Simulation summary

1. monoclinic C3 Cr6 N1 in C2/m, #12: r2SCAN meta-GGA single-crystal elastic constant C11 393 GPa, single-crystal elastic constant C12 108 GPa, single-crystal elastic constant C13 89.2 GPa, single-crystal elastic constant C22 380 GPa, single-crystal elastic constant C23 88.8 GPa, single-crystal elastic constant C33 334 GPa
2. monoclinic Hf1 O6 Si2 in C2/c, #15: r2SCAN meta-GGA modulus of rigidity 62 GPa, tensile modulus 155 GPa